Computed values

crystal, space group, functional, result
tetragonal B₂GeHf₂Ru₅, P4/mbm, DFT (r2SCAN), energy above the convex hull 0.0 meV atom⁻¹; E_coh 6.77 eV atom⁻¹; electronic density of states at the Fermi level N(EF) 0.35 per eV per atom; bare Sommerfeld coefficient 8.2 mJ/(mol K²); calculated density 12.08 g/cm^3; formation enthalpy with spin-orbit coupling -0.724 eV atom⁻¹
monoclinic AgGeSnTe₃, P2₁/m, r²SCAN+rVV10, energy above the convex hull 93 meV atom⁻¹; E_coh 3.10 eV atom⁻¹; electronic density of states at the Fermi level N(EF) 0.30 per eV per atom; bare Sommerfeld coefficient 4.20 mJ/(mol K²); calculated density 6.75 g/cm^3; formation enthalpy with spin-orbit coupling -0.065 eV atom⁻¹
Bi2Nb3Se6, P63/mcm, r²SCAN+rVV10, energy above the convex hull 10 meV atom⁻¹; E_coh 4.60 eV atom⁻¹; electronic density of states at the Fermi level N(EF) 0.38 per eV per atom; bare Sommerfeld coefficient 9.9 mJ/(mol K²); calculated density 6.99 g/cm^3; formation enthalpy with spin-orbit coupling -0.828 eV atom⁻¹
ZrPd3Si3, Cmcm, DFT (r2SCAN), energy above the convex hull 6 meV atom⁻¹; E_coh 5.30 eV atom⁻¹; electronic density of states at the Fermi level N(EF) 0.26 per eV per atom; bare Sommerfeld coefficient 4.20 mJ/(mol K²); calculated density 7.79 g/cm^3
La5IrGe2N, Cmc21, DFT (r2SCAN), energy above the convex hull 26 meV atom⁻¹; E_coh 5.39 eV atom⁻¹; electronic density of states at the Fermi level N(EF) 0.58 per eV per atom; bare Sommerfeld coefficient 12.24 mJ/(mol K²); calculated density 7.48 g/cm^3; formation enthalpy with spin-orbit coupling -1.012 eV atom⁻¹
tetragonal Al₄Ca₂Pd₃Pt, P-4m2, DFT (r2SCAN), energy above the convex hull 44 meV atom⁻¹; E_coh 4.52 eV atom⁻¹; electronic density of states at the Fermi level N(EF) 0.47 per eV per atom; bare Sommerfeld coefficient 11.0 mJ/(mol K²); calculated density 6.19 g/cm^3; formation enthalpy with spin-orbit coupling -0.859 eV atom⁻¹
Ba6Sn2Ge, P-62m, DFT (r2SCAN), energy above the convex hull 35 meV atom⁻¹; E_coh 3.20 eV atom⁻¹; electronic density of states at the Fermi level N(EF) 0.02 per eV per atom; bare Sommerfeld coefficient 0.45 mJ/(mol K²); calculated density 4.94 g/cm^3; formation enthalpy with spin-orbit coupling -0.692 eV atom⁻¹
C49 hafnium digermanide (HfGe2), -, DFT (r2SCAN), energy above the convex hull 0.0 meV atom⁻¹; E_coh 5.19 eV atom⁻¹; electronic density of states at the Fermi level N(EF) 0.26 per eV per atom; bare Sommerfeld coefficient 1.83 mJ/(mol K²); calculated density 10.07 g/cm^3; formation enthalpy with spin-orbit coupling -0.479 eV atom⁻¹
BaCrPdAs2, I-4m2, DFT (r2SCAN), energy above the convex hull 0.0 meV atom⁻¹; E_coh 3.88 eV atom⁻¹; electronic density of states at the Fermi level N(EF) 0.60 per eV per atom; bare Sommerfeld coefficient 7.05 mJ/(mol K²); calculated density 6.57 g/cm^3
Ni5AlSe2, I4/mmm, r²SCAN+rVV10, energy above the convex hull 0.0 meV atom⁻¹; E_coh 4.64 eV atom⁻¹; electronic density of states at the Fermi level N(EF) 0.36 per eV per atom; bare Sommerfeld coefficient 6.80 mJ/(mol K²); calculated density 6.90 g/cm^3
monoclinic Ac₂MnNaO₆, P2₁/c, r²SCAN+U, energy above the convex hull 62 meV atom⁻¹; electronic density of states at the Fermi level N(EF) 0.65 per eV per atom; bare Sommerfeld coefficient 15.3 mJ/(mol K²); calculated density 7.88 g/cm^3; formation enthalpy with spin-orbit coupling -2.754 eV atom⁻¹
monoclinic Cu₂Mg₂Zn, C2/c, DFT (r2SCAN), energy above the convex hull 59 meV atom⁻¹; E_coh 2.65 eV atom⁻¹; electronic density of states at the Fermi level N(EF) 0.29 per eV per atom; bare Sommerfeld coefficient 3.35 mJ/(mol K²); calculated density 5.11 g/cm^3
tetragonal Al₂AsY₅, I4/mcm, DFT (r2SCAN), energy above the convex hull 90 meV atom⁻¹; E_coh 4.45 eV atom⁻¹; electronic density of states at the Fermi level N(EF) 0.77 per eV per atom; bare Sommerfeld coefficient 14.48 mJ/(mol K²); calculated density 4.65 g/cm^3
tetragonal Cu₄Ge₃La₂Pd, P-4m2, DFT (r2SCAN), energy above the convex hull 47 meV atom⁻¹; E_coh 4.48 eV atom⁻¹; electronic density of states at the Fermi level N(EF) 0.36 per eV per atom; bare Sommerfeld coefficient 8.6 mJ/(mol K²); calculated density 7.88 g/cm^3
rhombohedral Al₂Ni₇Sc₃, R-3m, DFT (r2SCAN), energy above the convex hull 33 meV atom⁻¹; E_coh 4.85 eV atom⁻¹; electronic density of states at the Fermi level N(EF) 0.73 per eV per atom; bare Sommerfeld coefficient 20.8 mJ/(mol K²); calculated density 6.11 g/cm^3
hexagonal CeInZn, P6₃/mmc, DFT (r2SCAN), energy above the convex hull 37 meV atom⁻¹; E_coh 3.12 eV atom⁻¹; electronic density of states at the Fermi level N(EF) 0.38 per eV per atom; bare Sommerfeld coefficient 2.70 mJ/(mol K²); calculated density 7.13 g/cm^3
tetragonal Ir₂LaZn₉, I4₁/amd, DFT (r2SCAN), energy above the convex hull 0.0 meV atom⁻¹; E_coh 2.98 eV atom⁻¹; electronic density of states at the Fermi level N(EF) 0.41 per eV per atom; bare Sommerfeld coefficient 11.6 mJ/(mol K²); calculated density 9.68 g/cm^3; formation enthalpy with spin-orbit coupling -0.354 eV atom⁻¹
tetragonal AlOSc₂Y, P4/mmm, DFT (r2SCAN), energy above the convex hull 27 meV atom⁻¹; E_coh 5.24 eV atom⁻¹; electronic density of states at the Fermi level N(EF) 0.74 per eV per atom; bare Sommerfeld coefficient 8.70 mJ/(mol K²); calculated density 4.04 g/cm^3
tetragonal Ag₂GaGeLa, P4/nmm, DFT (r2SCAN), energy above the convex hull 54 meV atom⁻¹; E_coh 3.74 eV atom⁻¹; electronic density of states at the Fermi level N(EF) 0.37 per eV per atom; bare Sommerfeld coefficient 4.30 mJ/(mol K²); calculated density 7.84 g/cm^3
MgCu5Zn4, P4/mmm, DFT (r2SCAN), energy above the convex hull 33 meV atom⁻¹; E_coh 2.81 eV atom⁻¹; electronic density of states at the Fermi level N(EF) 0.24 per eV per atom; bare Sommerfeld coefficient 5.8 mJ/(mol K²); calculated density 7.74 g/cm^3
orthorhombic Ga₄IrMg, Pmma, DFT (r2SCAN), energy above the convex hull 36 meV atom⁻¹; E_coh 3.70 eV atom⁻¹; electronic density of states at the Fermi level N(EF) 0.17 per eV per atom; bare Sommerfeld coefficient 2.46 mJ/(mol K²); calculated density 8.01 g/cm^3; formation enthalpy with spin-orbit coupling -0.326 eV atom⁻¹
trigonal Au₂K₆ORb₂, P-31m, DFT (r2SCAN), energy above the convex hull 58 meV atom⁻¹; E_coh 1.87 eV atom⁻¹; electronic density of states at the Fermi level N(EF) 0.46 per eV per atom; bare Sommerfeld coefficient 12.0 mJ/(mol K²); calculated density 2.64 g/cm^3; formation enthalpy with spin-orbit coupling -0.374 eV atom⁻¹
tetragonal Al₂Ga₂In, P4/mbm, DFT (r2SCAN), energy above the convex hull 110 meV atom⁻¹; E_coh 2.94 eV atom⁻¹; electronic density of states at the Fermi level N(EF) 0.39 per eV per atom; bare Sommerfeld coefficient 4.60 mJ/(mol K²); calculated density 5.40 g/cm^3
Ti3Ni2Si4, C2/m, DFT (r2SCAN), energy above the convex hull 59 meV atom⁻¹; E_coh 5.38 eV atom⁻¹; electronic density of states at the Fermi level N(EF) 0.44 per eV per atom; bare Sommerfeld coefficient 9.27 mJ/(mol K²); calculated density 5.09 g/cm^3
Ca2Mg5Zn5, Pmmm, DFT (r2SCAN), energy above the convex hull 55 meV atom⁻¹; E_coh 1.81 eV atom⁻¹; electronic density of states at the Fermi level N(EF) 0.39 per eV per atom; bare Sommerfeld coefficient 11.0 mJ/(mol K²); calculated density 3.49 g/cm^3
orthorhombic Se₂TeZr₂, Immm, r²SCAN+rVV10, energy above the convex hull 99 meV atom⁻¹; E_coh 5.31 eV atom⁻¹; electronic density of states at the Fermi level N(EF) 0.50 per eV per atom; bare Sommerfeld coefficient 5.90 mJ/(mol K²); calculated density 6.26 g/cm^3; formation enthalpy with spin-orbit coupling -1.335 eV atom⁻¹
hexagonal Ru₁₂Sc₂Si₇, P-6, DFT (r2SCAN), energy above the convex hull 93 meV atom⁻¹; E_coh 6.10 eV atom⁻¹; electronic density of states at the Fermi level N(EF) 0.92 per eV per atom; bare Sommerfeld coefficient 45.6 mJ/(mol K²); calculated density 8.26 g/cm^3
cubic CaIr₄Mg, F-43m, DFT (r2SCAN), energy above the convex hull 71 meV atom⁻¹; E_coh 5.75 eV atom⁻¹; electronic density of states at the Fermi level N(EF) 0.55 per eV per atom; bare Sommerfeld coefficient 7.86 mJ/(mol K²); calculated density 13.51 g/cm^3; formation enthalpy with spin-orbit coupling -0.384 eV atom⁻¹
orthorhombic BaPd₄Pt, Cmmm, DFT (r2SCAN), energy above the convex hull 0.0 meV atom⁻¹; E_coh 4.44 eV atom⁻¹; electronic density of states at the Fermi level N(EF) 0.84 per eV per atom; bare Sommerfeld coefficient 11.88 mJ/(mol K²); calculated density 10.88 g/cm^3; formation enthalpy with spin-orbit coupling -0.417 eV atom⁻¹
tetragonal MgNi₂Si₂, I4/mmm, DFT (r2SCAN), energy above the convex hull 52 meV atom⁻¹; E_coh 4.47 eV atom⁻¹; electronic density of states at the Fermi level N(EF) 0.47 per eV per atom; bare Sommerfeld coefficient 5.55 mJ/(mol K²); calculated density 4.75 g/cm^3
orthorhombic BaNiZn, Pnma, DFT (r2SCAN), energy above the convex hull 102 meV atom⁻¹; electronic density of states at the Fermi level N(EF) 0.39 per eV per atom; bare Sommerfeld coefficient 2.76 mJ/(mol K²); calculated density 5.43 g/cm^3
Ti4AuC2Sb, P-6m2, DFT (r2SCAN), energy above the convex hull 43 meV atom⁻¹; E_coh 5.73 eV atom⁻¹; electronic density of states at the Fermi level N(EF) 0.55 per eV per atom; bare Sommerfeld coefficient 10.48 mJ/(mol K²); calculated density 7.72 g/cm^3; formation enthalpy with spin-orbit coupling -0.748 eV atom⁻¹